Simulation summary

We ran Boltzmann equation in r²SCAN, with K's mass set to 133 on KDyTe2 (No. 166) (temperature: 300, grain: 20, mass of: K, mass: 133.0) and found that its orientationally averaged lattice thermal conductivity κ$_{lat}$ with boundary scattering in 20 nm grains and the mass of one element changed (r²SCAN-BTE, T = 300 K) is 1.12 W/m·K.